First-principles data

According to r2SCAN+U, Sr2CaUO6 (P21/c) has a magnetic moment of 0.00 μB/formula unit.
According to optB88-vdW, Fe2TeO6 (P42/mnm) (remark: other calculations of this phase find no net moment) has a magnetic moment of 7.95 μB/formula unit.
According to DFT-r2SCAN, NiSiAs (Pbca) has a magnetic moment of 0.00 μB/formula unit.
According to DFT-PBEsol, Hf₄N₃ (R3̄m) has a magnetic moment of 0.00 μB/formula unit.
According to DFT-r2SCAN, BaV3NS4 (P21) has a magnetic moment of 0.00 μB/formula unit.
According to DFT-r2SCAN, AmSF (P4/nmm) has a magnetic moment of 6.0 μB/formula unit.
According to DFT-PBEsol, Mg₃MnO₄ (Cmmm) (remark: not the ground state) has a magnetic moment of 5.00 μB/formula unit.
According to vdW-DF3-opt2, Ga9As7S2Cl2 (Pmn21) has a magnetic moment of 0.00 μB/formula unit.
According to DFT-r2SCAN, ZrTaWC3 (C2/m) has a magnetic moment of 0.00 μB/formula unit.
At the PBE+U level, BaMn₃Co₄O₁₂ (Im3̄) (remark: another spin order may be lower) shows a magnetic moment of 19.0 μB/formula unit.
According to r2SCAN+rVV10, PdGeS (P2₁3) has a magnetic moment of 0.00 μB/formula unit.
According to r2SCAN+rVV10, K₅PtO₂Te (P4/mmm) has a magnetic moment of 0.00 μB/formula unit.
According to r2SCAN+U, CrSbO₃ (R3m) has a magnetic moment of 0.00 μB/formula unit.
At the r2SCAN+rVV10 level, Ca₂BiF (P2₁/c) shows a magnetic moment of 0.00 μB/formula unit.
At the GAM level, SrCoCu₄ (P6̄m2) (remark: another spin order may be lower) shows a magnetic moment of 1.16 μB/formula unit.
At the DFT-r2SCAN level, ScIrGe (Pnma) shows a magnetic moment of 0.00 μB/formula unit.
At the r2SCAN+rVV10 level, LaNi₂Au₃Sb₄ (R3̄m) shows a magnetic moment of 0.00 μB/formula unit.
At the DFT-PBE level, Heusler FeCo₂Ge shows a magnetic moment of 5.61 μB/formula unit.
According to DFT-r2SCAN, Li5TiN3 (C2/m) has a magnetic moment of 0.00 μB/formula unit.
At the r2SCAN+rVV10 level, RbNaTcBr₆ (P3̄1c) shows a magnetic moment of 0.00 μB/formula unit.
At the DFT-r2SCAN level, MoPd₁₂Al₃ (P4/mmm) shows a magnetic moment of 0.57 μB/formula unit.
According to DFT-r2SCAN, MnFeCrS₄ (Imma) has a magnetic moment of 3.00 μB/formula unit.
At the r2SCAN+U level, KLiUBr₆ (P3̄1c) shows a magnetic moment of 2.00 μB/formula unit.
At the DFT-r2SCAN level, Zr₂MoPd (P4/mmm) shows a magnetic moment of 0.00 μB/formula unit.